Q: What does r²SCAN+rVV10 give for glassy Ge₂₁Sb₂₅Se₅₄ (remark: a learned potential made the glass)?
A: The optical relative permittivity ε_opt is 11.0 and the static dielectric constant κ is 24.8.

Task: estimate the r²SCAN+rVV10 result for glassy 62.5SiO₂-25Al₂O₃-12.5TiO₂ (mol%) (remark: a learned potential made the glass).
Answer: optical relative permittivity ε_opt 2.65 and static dielectric constant κ 6.41

Task: estimate the r²SCAN+rVV10 result for glassy Ge₃₁Sb₇Te₃₂Se₃₀ (remark: a learned potential made the glass).
Answer: optical relative permittivity ε_opt 12.1 and static dielectric constant κ 21.1

Q: What does r²SCAN+rVV10 give for glassy Si₀.₅₉Sr₀.₃₃Ca₀.₀₈O₀.₆₅₁N₀.₆₂₆ (remark: a learned potential made the glass)?
A: The optical relative permittivity ε_opt is 3.31 and the static dielectric constant κ is 10.6.

Q: What does r²SCAN+rVV10 give for glassy 57HfO₂-43MgO (mol%) (remark: a learned potential made the glass)?
A: The optical relative permittivity ε_opt is 3.84 and the static dielectric constant κ is 17.3.

Task: estimate the r²SCAN+rVV10 result for glassy Al₀.₅₆Lu₀.₃₃Si₀.₁₁O₀.₆₂₂N₀.₆₂₂ (remark: a learned potential made the glass).
Answer: optical relative permittivity ε_opt 4.06 and static dielectric constant κ 13.8

Q: What does r²SCAN+rVV10 give for glassy 31.5Al₂O₃-60.1SiO₂-8.4P₂O₅ (mol%) (remark: a learned potential made the glass)?
A: The optical relative permittivity ε_opt is 2.35 and the static dielectric constant κ is 5.32.

Q: What does r²SCAN+rVV10 give for glassy 75HfO₂-18.1Ta₂O₅-6.9Al₂O₃ (mol%) (remark: a learned potential made the glass)?
A: The optical relative permittivity ε_opt is 4.25 and the static dielectric constant κ is 18.4.